monoclinic V10Fe in C2/m, monoclinic / DFT-PBEsol / volume of the unit cell: 276.4 Å³ / number of formula units Z: 2
CaBiN in Pmmn / DFT-r2SCAN / unit-cell volume (Z = 2): 130.9 Å³ / volume per atom: 21.81 Å³
Sc5Pt2 in Ibam / DFT-r2SCAN / conventional cell volume (28 atoms): 573.7 Å³
ZrO2 in C2/m / SevenNet-0+D3(BJ) (machine-learned potential) / volume of the conventional unit cell (Z = 6): 273.4 Å³